We ran r2SCAN+rVV10 with HSE06 band edges on interstitial Te in Zn3Te2Se (space group Cc) (in the growth that favours it most) (remark: further charges may be stable) and found that its formation energy with Fermi level in mid gap is 2.86 eV. We ran r²SCAN on CaCdF4 (space group P4/mmm) and found that its mean Bader basin volume (Ca) is 11.2 Å³, its mean Bader basin volume (Cd) is 13.8 Å³ and its mean Bader basin volume (F) is 13.6 Å³.